According to MACE-MPA-0+D3(BJ) (machine-learned potential), AlAs4B3 (P-6m2, no. 187) has a unit-cell volume of 170.9 Å³ and a number of formula units Z of 1.

At the DFT-r2SCAN level, Nb3Al (triniobium aluminide) (P4/mmm, no. 123) shows a unit-cell volume of 69.84 Å³ and a number of atoms in the cell of 4.

At the DFT (LDA) level, lead cadmium sulfide (Pb3CdS4) (R-3m, no. 166) shows a unit-cell volume (hexagonal axes) of 569.8 Å³, a number of atoms in the cell of 24 and a volume per atom of 23.74 Å³.

At the r2SCAN+rVV10 level, Mo2S4Se2W (P-6m2, no. 187) shows a unit-cell volume (9 atoms) of 175.3 Å³ and a volume per atom of 19.48 Å³.

According to r2SCAN+SOC, PtIrCu2Al2 intermetallic (Fmm2, no. 42) has a unit-cell volume of 344.1 Å³ and a number of atoms in the cell of 24.

According to PET-MAD-S 1.6+D3(BJ) (machine-learned potential), GeInS3 (P-31m, no. 162) has a unit-cell volume of 228.0 Å³ and a number of formula units Z of 2.

According to DFT-r2SCAN, Ba13Ni2In4 intermetallic (Immm, no. 71) has a unit-cell volume (38 atoms) of 1923 Å³ and a volume per atom of 50.60 Å³.

At the DFT-PBEsol level, As2PbSi (R3m, no. 160) shows a unit-cell volume (hexagonal axes, 12 atoms) of 321.4 Å³ and a volume per atom of 26.78 Å³.

At the PET-OMAD-S (machine-learned potential) level, ReB2 (rhenium diboride) (R-3m, no. 166) shows a unit-cell volume (hexagonal axes) of 159.2 Å³ and a number of formula units Z of 6.

According to DFT-PBEsol, ordered BaSe0.8Te0.2 (Immm, no. 71) has a unit-cell volume of 728.7 Å³ and a number of atoms in the cell of 20.

According to DFT-PBE, strontium nickel arsenide (Sr3Ni2As4) (C2/c, no. 15) has a unit-cell volume of 916.2 Å³ and a number of atoms in the cell of 36.

At the PET-OMAD-S (machine-learned potential) level, Au2IO3 (R-3m, no. 166) shows a unit-cell volume (hexagonal axes, Z = 6) of 608.9 Å³.

At the MACE-MPA-0+D3(BJ) (machine-learned potential) level, Al4CO2S2 (Cmc2_1, no. 36) shows a unit-cell volume (36 atoms) of 572.6 Å³.

According to DFT-r2SCAN, wurtzite indium nitride has a unit-cell volume (4 atoms) of 62.56 Å³.

At the DFT-r2SCAN level, trirutile O6Ta2V shows a unit-cell volume of 207.4 Å³, a number of atoms in the cell of 18 and a volume per atom of 11.52 Å³.

At the DFT-PBE level, fluorite-type Ga2Pt (Fm-3m, no. 225) shows a unit-cell volume of 217.0 Å³, a number of atoms in the cell of 12 and a volume per atom of 18.09 Å³.

At the HSE06+D3 level, Ag2In2SSe3 (C2, no. 5) shows a unit-cell volume of 416.0 Å³, a number of formula units Z of 2 and a volume per atom of 26.00 Å³.

At the r2SCAN+U level, potassium copper nickel fluoride (KCuNiF6) (Pnma, no. 62) shows a unit-cell volume (36 atoms) of 516.2 Å³.

At the r2SCAN+rVV10 level, VS2 (R-3m) shows a unit-cell volume (hexagonal axes, 45 atoms) of 1053 Å³ and a volume per atom of 23.39 Å³.

According to PET-OMAD-S (machine-learned potential), Mg2S3Te3Zn4 (P3m1, no. 156) has a unit-cell volume (Z = 1) of 297.2 Å³ and a volume per atom of 24.76 Å³.

At the SevenNet-l3i5 (machine-learned potential) level, Hf6PdGa2 (P-62m) shows a unit-cell volume of 181.2 Å³, a number of formula units Z of 1 and a volume per atom of 20.13 Å³.

According to DFT-r2SCAN, Rh4PdPt4 intermetallic (I4/mmm, no. 139) has a unit-cell volume of 264.6 Å³ and a number of atoms in the cell of 18.

At the DFT-r2SCAN level, Cu3Sn intermetallic (P6_3/mmc, no. 194) shows a unit-cell volume (Z = 2) of 112.7 Å³.

According to DFT-HSE06, marcasite-type OsP2 (Pnnm) has a unit-cell volume of 87.06 Å³, a number of formula units Z of 2 and a volume per atom of 14.51 Å³.

At the MACE-MPA-0 (machine-learned potential) level, vanadium manganese silicide (V3Mn4Si) (Pmmm, no. 47) shows a unit-cell volume (8 atoms) of 93.93 Å³.

At the PET-OMat-S (machine-learned potential) level, Ti2IrAl5 intermetallic (C2/m, no. 12) shows a unit-cell volume of 250.1 Å³ and a number of atoms in the cell of 16.

According to CHGNet 0.3.0 (machine-learned potential), MnSi2 (manganese disilicide) (I4/mcm, no. 140) has a unit-cell volume of 149.0 Å³ and a number of formula units Z of 4.

According to DFT-HSE06, zinc beryllium oxide (ZnBe6O7) (R3, no. 146) has a unit-cell volume (hexagonal axes) of 311.2 Å³, a number of atoms in the cell of 42 and a volume per atom of 7.410 Å³.

At the LAK level, tin lead telluride (SnPb5Te6) (P-31m, no. 162) shows a unit-cell volume (Z = 1) of 452.0 Å³.

According to MACE-MPA-0 (machine-learned potential), Ca3Pd6SnPb2 intermetallic (Immm, no. 71) has a unit-cell volume of 487.7 Å³ and a number of atoms in the cell of 24.

At the BLYP level, cerium cobalt boride (CeCo3B2) (P6/mmm, no. 191) shows a unit-cell volume of 69.42 Å³, a number of atoms in the cell of 6 and a volume per atom of 11.57 Å³.

At the SevenNet-0 (machine-learned potential) level, TaMoC2 (Imm2) shows a unit-cell volume (Z = 2) of 88.84 Å³.